formula  symmetry  functional  result
tetragonal Co4Pt5  No. 139  r²SCAN  unit cell volume 243.9 Å³; number of formula units Z 2; volume per atom 13.55 Å³
Y17Bi6GaO36  P1  r²SCANh  unit cell volume (60 atoms) 910.8 Å³
PdS  P63/mmc  LDA  unit cell volume (Z = 2) 61.63 Å³
Ca2MgWO6  I4/m  r²SCAN  unit cell volume (20 atoms) 231.4 Å³
cubic B4As3N  No. 215  LDA  unit cell volume 89.07 Å³; number of atoms in the cell 8; volume per atom 11.13 Å³
monoclinic NaHf2ZrO6  No. 8  SevenNet-0 (machine-learned potential)  unit cell volume 258.7 Å³; number of formula units Z 2
CdHg3SeTe3  R3m  r²SCAN  unit cell volume (hexagonal axes) 813.1 Å³; number of atoms in the cell 24
trigonal TiSnSe4  No. 156  PBE+D3(BJ)  unit cell volume 141.2 Å³; number of formula units Z 1; volume per atom 23.53 Å³
trigonal Pb5HgSe3Te3  No. 156  r²SCAN  unit cell volume 371.3 Å³; number of formula units Z 1
Ba4TeSe3  R-3m  GGA-PBEsol  unit cell volume (hexagonal axes, 24 atoms) 880.2 Å³
Cs2CaCdBi2  P-4m2  r²SCAN+rVV10  unit cell volume 241.9 Å³; number of atoms in the cell 6; volume per atom 40.31 Å³
orthorhombic CdZnSnO4  No. 51  SevenNet-l3i5 (machine-learned potential)  unit cell volume (Z = 2) 188.3 Å³
tetragonal KMgSb  No. 129  rSCAN  unit cell volume (6 atoms) 191.9 Å³
tetragonal TaCu2Al  No. 99  LDA  unit cell volume (4 atoms) 53.15 Å³
rhombohedral Ag3AsS3Te  No. 160  GGA-PBEsol  unit cell volume (hexagonal axes, Z = 3) 770.3 Å³; volume per atom 32.10 Å³
Ir2ZnAl  P4/mmm  GGA-PBEsol  unit cell volume 53.37 Å³; number of atoms in the cell 4; volume per atom 13.34 Å³
orthorhombic Cd2ZnSSe2  No. 36  HSE06  unit cell volume 615.8 Å³; number of formula units Z 4
monoclinic GeSiCSn  No. 8  GGA-PBE  unit cell volume (24 atoms) 455.5 Å³
ScNb3C4  Pm-3m  r²SCAN  unit cell volume 91.20 Å³; number of atoms in the cell 8
tetragonal Cd6OS5  No. 115  r²SCAN+rVV10  unit cell volume 278.0 Å³; number of atoms in the cell 12
triclinic C12H4N2Se2  No. 2  rVV10  unit cell volume (40 atoms) 508.2 Å³; volume per atom 12.70 Å³
monoclinic Ba8RhAg2  No. 12  r²SCAN+rVV10  unit cell volume 1089 Å³; number of formula units Z 2
orthorhombic Co2Sc2O3Se2  No. 71  r²SCAN+U  unit cell volume (Z = 2) 284.6 Å³
cubic MgIr2Ga  No. 225  r²SCAN  unit cell volume (16 atoms) 224.8 Å³
rhombohedral Ac2SbAs  No. 166  r²SCAN+rVV10  unit cell volume (hexagonal axes) 429.7 Å³; number of atoms in the cell 12; volume per atom 35.81 Å³
Au6PNbS8  P-4m2  GGA-PBEsol  unit cell volume (Z = 1) 434.8 Å³
tetragonal CuHg3Se4  No. 121  r²SCAN+rVV10  unit cell volume (16 atoms) 420.2 Å³
SrMgO2  P3121  r²SCAN+D3(BJ)-ATM  unit cell volume (12 atoms) 181.9 Å³
Ti2TaMo2  R-3m  r²SCAN  unit cell volume (hexagonal axes) 246.2 Å³; number of formula units Z 3; volume per atom 16.41 Å³
TaNb4P5  P-6m2  GGA-PBE  unit cell volume 160.0 Å³; number of formula units Z 1
rhombohedral Mn2NiAuAs2  No. 160  PET-OMat-S (machine-learned potential)  unit cell volume (hexagonal axes, Z = 3) 313.4 Å³; volume per atom 17.41 Å³
CuMnTe2  R-3m  SevenNet-0 (machine-learned potential)  unit cell volume (hexagonal axes, Z = 3) 261.6 Å³; volume per atom 21.80 Å³